Computed values

formula & symmetry & theory & result \\
\hline
Nb$_3$Zn$_2$ & I4/mmm & MACE-MPA-0 (machine-learned potential) & Hill shear modulus 34.47 GPa; polycrystalline Young's modulus (Hill) 94.91 GPa; single-crystal elastic constant C11 180.3 GPa; single-crystal elastic constant C12 112.8 GPa; single-crystal elastic constant C13 90.36 GPa; single-crystal elastic constant C33 206.9 GPa \\
SrPbTe$_2$ & P4/mmm & PBEsol & Hill shear modulus 21.61 GPa; polycrystalline Young's modulus (Hill) 54.97 GPa; single-crystal elastic constant C11 69.77 GPa; single-crystal elastic constant C12 40.59 GPa; single-crystal elastic constant C13 9.37 GPa \\
ordered Ge$_{0.875}$Si$_{0.125}$ & P$\bar{4}$3m & PBEsol & Hill shear modulus 49.26 GPa; polycrystalline Young's modulus (Hill) 120.3 GPa; single-crystal elastic constant C11 120.8 GPa; single-crystal elastic constant C12 47.55 GPa; single-crystal elastic constant C44 60.08 GPa \\
tetragonal AsGaS4 & I-4 & PBEsol & Hill shear modulus 13.80 GPa; polycrystalline Young's modulus (Hill) 33.78 GPa; single-crystal elastic constant C11 37.14 GPa; single-crystal elastic constant C12 0.29 GPa; single-crystal elastic constant C13 22.62 GPa \\
Ca2AgAs & Fm-3m & PBEsol & Hill shear modulus 30.68 GPa; polycrystalline Young's modulus (Hill) 76.60 GPa; single-crystal elastic constant C11 100.8 GPa; single-crystal elastic constant C12 25.72 GPa; single-crystal elastic constant C44 26.79 GPa; ν$_{VRH}$ 0.248 \\
CaPtSn2Si & I4mm & PET-OMat-S (machine-learned potential) & Hill shear modulus 16.02 GPa; polycrystalline Young's modulus (Hill) 44.70 GPa; single-crystal elastic constant C11 82.54 GPa; single-crystal elastic constant C12 59.84 GPa; single-crystal elastic constant C13 65.91 GPa; single-crystal elastic constant C33 94.88 GPa \\
lithium niobate-type magnesium metatitanate & - & rigid-ion Morse (force field) & Hill shear modulus 103.7 GPa; polycrystalline Young's modulus (Hill) 264.3 GPa; single-crystal elastic constant C11 344.7 GPa; single-crystal elastic constant C12 127.0 GPa; single-crystal elastic constant C13 119.3 GPa; single-crystal elastic constant C33 333.0 GPa \\
RbMgNaTe$_2$ & I$\bar{4}$m2 & PBEsol & Hill shear modulus 7.38 GPa; polycrystalline Young's modulus (Hill) 19.39 GPa; single-crystal elastic constant C11 36.90 GPa; single-crystal elastic constant C12 9.50 GPa; single-crystal elastic constant C13 8.88 GPa \\